Calculations on p-type carriers in PdSmAs (space group P63mc) with r2SCAN + SOC (remark: The undoped crystal's own electrons and holes change the coefficient by 10 μV/K or more up to 10²⁰ per cm³ at 300 K, up to 10²⁰ at 600 K and up to 10²¹ at 900 K, and the second set's often at heavier doping and lower temperature too. Those values, of which some even have their sign reversed, hang on the overlap, and on giving electrons and holes the same relaxation time. r2SCAN can close a real gap. In the DFT code and without spin-orbit coupling, HSE06 gives these bands no gap) yield a Seebeck coefficient at 300 K and a carrier concentration of 1e+18 cm⁻³ of -13 μV K⁻¹, a Seebeck coefficient at 300 K and a carrier concentration of 1e+19 cm⁻³ of -13 μV K⁻¹, a Seebeck coefficient at 300 K and a carrier concentration of 1e+20 cm⁻³ of -9 μV K⁻¹ and a Seebeck coefficient at 300 K and a carrier concentration of 1e+21 cm⁻³ of 17 μV K⁻¹.

With HSE06 + SOC, we obtain for electrons in SrTaAsO6 (space group P312) a Seebeck coefficient at 300 K and a carrier concentration of 1e+18 cm⁻³ of -451 μV K⁻¹, a Seebeck coefficient at 300 K and a carrier concentration of 1e+19 cm⁻³ of -258 μV K⁻¹, a Seebeck coefficient at 300 K and a carrier concentration of 1e+20 cm⁻³ of -97 μV K⁻¹ and a Seebeck coefficient at 300 K and a carrier concentration of 1e+21 cm⁻³ of -28 μV K⁻¹.

Calculations on conduction-band electrons in Mg2Ba2Sb3 (space group C2/m) with HSE06 + SOC yield a Seebeck coefficient at 300 K and a carrier concentration of 1e+18 cm⁻³ of -498 μV K⁻¹, a Seebeck coefficient at 300 K and a carrier concentration of 1e+19 cm⁻³ of -301 μV K⁻¹ and a Seebeck coefficient at 300 K and a carrier concentration of 1e+20 cm⁻³ of -115 μV K⁻¹.

Calculations on p-type carriers in AuAgTeSe3 (space group P21/m) with r2SCAN + SOC (remark: The undoped crystal's own electrons and holes change the coefficient by 10 μV/K or more up to 10¹⁹ per cm³ at 300 K, up to 10²⁰ at 600 K and up to 10²⁰ at 900 K, and the second set's often at heavier doping and lower temperature too. Those values hang on the overlap, and on giving electrons and holes the same relaxation time. r2SCAN can close a real gap. HSE06 gives these bands a gap of 0.28 eV) yield a Seebeck coefficient at 300 K and a carrier concentration of 1e+18 cm⁻³ of 21 μV K⁻¹, a Seebeck coefficient at 300 K and a carrier concentration of 1e+19 cm⁻³ of 63 μV K⁻¹, a Seebeck coefficient at 300 K and a carrier concentration of 1e+20 cm⁻³ of 78 μV K⁻¹ and a Seebeck coefficient at 300 K and a carrier concentration of 1e+21 cm⁻³ of 28 μV K⁻¹.

Calculations on electrons in TeO2 (space group C2/c) with HSE06 + SOC yield a Seebeck coefficient at 300 K and a carrier concentration of 1e+18 cm⁻³ of -480 μV K⁻¹, a Seebeck coefficient at 300 K and a carrier concentration of 1e+19 cm⁻³ of -284 μV K⁻¹, a Seebeck coefficient at 300 K and a carrier concentration of 1e+20 cm⁻³ of -117 μV K⁻¹ and a Seebeck coefficient at 300 K and a carrier concentration of 1e+21 cm⁻³ of -38 μV K⁻¹.

Calculations on electrons in Ba3SbBO3 (space group P63/mmc) with r2SCAN + SOC yield a Seebeck coefficient at 300 K and a carrier concentration of 1e+18 cm⁻³ of -596 μV K⁻¹ and a Seebeck coefficient at 300 K and a carrier concentration of 1e+19 cm⁻³ of -399 μV K⁻¹.

Calculations on holes in Ca2Ta2O7 (space group C2/m) with r2SCAN + SOC yield a Seebeck coefficient at 300 K and a carrier concentration of 1e+18 cm⁻³ of 641 μV K⁻¹, a Seebeck coefficient at 300 K and a carrier concentration of 1e+19 cm⁻³ of 444 μV K⁻¹, a Seebeck coefficient at 300 K and a carrier concentration of 1e+20 cm⁻³ of 259 μV K⁻¹ and a Seebeck coefficient at 300 K and a carrier concentration of 1e+21 cm⁻³ of 132 μV K⁻¹.

Calculations on p-type carriers in Hg5Te4Se (space group R3m) with HSE06 + SOC yield a Seebeck coefficient at 300 K and a carrier concentration of 1e+18 cm⁻³ of 24 μV K⁻¹, a Seebeck coefficient at 300 K and a carrier concentration of 1e+19 cm⁻³ of 115 μV K⁻¹ and a Seebeck coefficient at 300 K and a carrier concentration of 1e+20 cm⁻³ of 63 μV K⁻¹.

Calculations on conduction-band electrons in Al3Mo (space group C2/m) with r2SCAN + SOC (remark: The undoped crystal's own electrons and holes change the coefficient by 10 μV/K or more up to 10¹⁹ per cm³ at 300 K, up to 10²⁰ at 600 K and up to 10²⁰ at 900 K, and the second set's often at heavier doping and lower temperature too. Those values hang on the overlap, and on giving electrons and holes the same relaxation time. HSE06 gives these bands a gap of 0.09 eV) yield a Seebeck coefficient at 300 K and a carrier concentration of 1e+18 cm⁻³ of -18 μV K⁻¹, a Seebeck coefficient at 300 K and a carrier concentration of 1e+19 cm⁻³ of -31 μV K⁻¹, a Seebeck coefficient at 300 K and a carrier concentration of 1e+20 cm⁻³ of -58 μV K⁻¹ and a Seebeck coefficient at 300 K and a carrier concentration of 1e+21 cm⁻³ of -48 μV K⁻¹.

With HSE06 + SOC, we obtain for p-type carriers in Bi2LuO4I (space group P4/mmm) a Seebeck coefficient at 300 K and a carrier concentration of 1e+18 cm⁻³ of 605 μV K⁻¹, a Seebeck coefficient at 300 K and a carrier concentration of 1e+19 cm⁻³ of 407 μV K⁻¹, a Seebeck coefficient at 300 K and a carrier concentration of 1e+20 cm⁻³ of 210 μV K⁻¹ and a Seebeck coefficient at 300 K and a carrier concentration of 1e+21 cm⁻³ of 47 μV K⁻¹.

With HSE06 + SOC, we obtain for p-type carriers in Al(OH)2Br·2H2O (space group C2/c) (remark: The holes are so heavy that they may hop rather than move in bands, which the calculation assumes) a Seebeck coefficient at 300 K and a carrier concentration of 1e+18 cm⁻³ of 755 μV K⁻¹, a Seebeck coefficient at 300 K and a carrier concentration of 1e+19 cm⁻³ of 556 μV K⁻¹, a Seebeck coefficient at 300 K and a carrier concentration of 1e+20 cm⁻³ of 359 μV K⁻¹ and a Seebeck coefficient at 300 K and a carrier concentration of 1e+21 cm⁻³ of 167 μV K⁻¹.

With r2SCAN + SOC, we obtain for conduction-band electrons in Ca4Te2SeS (space group P2/m) a Seebeck coefficient at 300 K and a carrier concentration of 1e+18 cm⁻³ of -493 μV K⁻¹, a Seebeck coefficient at 300 K and a carrier concentration of 1e+19 cm⁻³ of -298 μV K⁻¹, a Seebeck coefficient at 300 K and a carrier concentration of 1e+20 cm⁻³ of -125 μV K⁻¹ and a Seebeck coefficient at 300 K and a carrier concentration of 1e+21 cm⁻³ of -31 μV K⁻¹.